DFT results

[rev-vdW-DF2] Li2H6SO3 (space group Amm2, No. 38): cell volume V (Z = 2) = 218.3 Å³, volume per atom = 9.098 Å³